DFT results

1. Hf10La4S20Se6Sr2Tl (space group #12): DFT-r2SCAN unit cell volume (Z = 2) 2188 Å³, volume per atom 25.44 Å³
2. NbC (space group P-6m2): PBE+rVV10L volume of the unit cell (2 atoms) 23.45 Å³
3. BeBr2 (space group #72): PBE+D3(BJ) cell volume V (12 atoms) 315.5 Å³
4. AgAl2Ti (space group #123): EAM (force field) (remark: doubtful: it relaxed to a cell whose proportions differ from the given one's by over 8%) unit cell volume (Z = 1) 69.04 Å³
5. ScSn3Ti5 (space group #193): DFT-r2SCAN unit cell volume 341.5 Å³, number of formula units Z 2
6. Ga2GeIr4SnSr4 (space group #107): PET-OMAD-S (machine-learned potential) unit cell volume 558.4 Å³, number of atoms in the cell 24
7. InKS2 (space group #15): DFT-PBEsol unit cell volume 1778 Å³, number of formula units Z 16, volume per atom 27.78 Å³
8. Cu2Se3SiTeZn (space group #8): DFT-r2SCAN conventional cell volume (Z = 2) 358.7 Å³
9. Ge2Pb3Si3 (space group #25): HSE12s unit-cell volume 220.4 Å³, number of formula units Z 1
10. FeMg4S5 (space group #166): DFT-r2SCAN volume of the conventional unit cell (hexagonal axes, Z = 3) 518.4 Å³
11. C20H10Cl2N2O2 (space group #2): r²SCAN+rVV10 unit cell volume 355.0 Å³, number of formula units Z 1, volume per atom 9.860 Å³
12. Ca6S3SeTe2 (space group #5): DFT-r2SCAN conventional cell volume 640.4 Å³, number of formula units Z 2, volume per atom 26.69 Å³
13. Li5Mn6N6 (space group #25): DFT-r2SCAN cell volume (Z = 1) 181.2 Å³, volume per atom 10.66 Å³
14. S7SeTiW3 (space group #156): r²SCAN+D3(BJ) conventional cell volume (Z = 1) 221.7 Å³
15. O4RaSrZr (space group #12): DFT-r2SCAN volume of the conventional unit cell (Z = 4) 467.9 Å³
16. S8Sn3Zr (space group #166): DFT-r2SCAN conventional cell volume (hexagonal axes) 857.9 Å³, number of atoms in the cell 36
17. MoO6Sc2 (space group #150): r²SCAN+U conventional cell volume 314.0 Å³, number of atoms in the cell 27
18. Fe5Ni5Si6 (space group #38): DFT-PBEsol unit cell volume 350.1 Å³, number of atoms in the cell 32
19. TaNbPd10 (space group C2/m): DFT-r2SCAN unit-cell volume 364.4 Å³, number of formula units Z 2
20. C11H7N (space group P21): PET-MAD-S 1.6+D3(BJ) (machine-learned potential) cell volume V (Z = 2) 381.7 Å³, volume per atom 10.05 Å³
21. Au7Pd2 (space group #162): PET-OMAD-S (machine-learned potential) conventional cell volume 147.2 Å³, number of atoms in the cell 9
22. As2Ga2In2NP (space group #6): HSEsol unit-cell volume (8 atoms) 166.7 Å³
23. AuSiY (space group #189): OFR2 unit cell volume 172.7 Å³, number of atoms in the cell 9, volume per atom 19.19 Å³
24. Hf4N5Ti (space group #87): DFT-PBEsol volume of the conventional unit cell 221.1 Å³, number of formula units Z 2